Crystal; Space group; System; Method; Remark; Result
AlCu4Y5; P4/mmm; -; r2SCAN; -; enthalpy of formation -0.27 eV atom⁻¹
Ca6Ir7Al16; Fm-3m; -; r2SCAN; -; "Im ε_inter at ħω = 0.5 eV 106; Im ε_inter at ħω = 0.75 eV 37; Im ε_inter at ħω = 1 eV 27; Im ε_inter at ħω = 1.25 eV 22; Im ε_inter at ħω = 1.5 eV 24; Im ε_inter at ħω = 2 eV 15"
PaPtKSe3; Cmcm; -; r2SCAN+rVV10; -; "conduction-band density-of-states effective mass 16 m_e; Nc at 300 K 1.6e+21 cm⁻³; energy distance from the lowest conduction band to the next 0.00 eV; hole mass 1.4 m_e; valence-band density-of-states effective mass 3.1 m_e; valence-band effective DOS at 300 K 1.4e+20 cm⁻³"
FePS; P21/c; Se_{S}, under the most favorable growth conditions for the defect; r2SCAN with HSE06 band edges; further charges may be stable; formation energy at the VBM for charge state 0 0.51 eV
SrBa4B3N6; Im-3m; -; r2SCAN; -; mean atomic volume 18.3 A^3/atom
Pd5VAs; P4/mmm; Sn_{As}, 1 in every 4 substituted; HSE06; doubtful: it includes the strain energy of another functional's geometry; energy of substitution 0.23 eV
TaZrC2; R-3m; -; r2SCAN; -; "elongation of the crystal's equilibrium form 1.01; particle flatness (Wulff model) 1; area fraction of the dominant facet family in the Wulff shape 100 %; area-weighted mean surface energy from the Wulff construction 1.67 J/m²; E_form (5 nm NP) -0.712 eV atom⁻¹; Wulff shape sphericity Ψ 0.81"
BaIr2Ga9; P6/mmm; -; r2SCAN; -; "Ga 4p orbital occupancy per atom 2.1; EF-referenced center of mass of the occupied Ga 4p partial DOS -3.94 eV"
LiCuSc2Se4; I-42m; +3.6% shear strain between [100] and [001]; PET-OMat-S (machine-learned potential); -; "E_strained − E_unstrained 1.264 meV per atom; shearing stress 0.449 GPa"
SrCaSn6; R-3m; -; r2SCAN; -; "Sr 4d projected DOS at the Fermi level (states/eV per Sr atom) 0.32; Ca 3d projected DOS at the Fermi level (states/eV per Ca atom) 0.24; Sn 5s projected DOS at the Fermi level (states/eV per Sn atom) 0.057; Sn 5p projected DOS at the Fermi level (states/eV per Sn atom) 0.37"
In3Pt2PdMg3; P-62m; -; r2SCAN; -; mean atomic volume 18.7 A^3/atom
YPtGe2; Cmcm; -; r2SCAN; -; "main component Vzz of the EFG tensor at Y 3.43 ×10²¹ V/m²; electric field gradient asymmetry η at the yttrium nucleus 0.16"